formula & space group & method & first-neighbor distance r(H–C) [angstrom] & first-neighbor distance r(C–O) [angstrom] & first-neighbor distance r(C–F) [angstrom] & closest C–C contact distance [angstrom] & first-neighbor distance r(Hg–C) [angstrom] & first-neighbor distance r(Hg–Cl) [angstrom] \\
\hline
C₁₄H₈Cl₂F₄Hg₂O₂ & Cc & r²SCAN+rVV10 & 1.08 & 1.21 & 1.33 & 1.38 & 2.06 & 2.34 \\